Computed values

| Crystal | Symmetry | System | Method | Root-mean-square displacement of Y along one axis at 298 K by r2SCAN [Å] |
|---|---|---|---|---|
| YRh2Zn3 intermetallic | Pma2 | element: Y | r²SCAN, harmonic | 0.118 |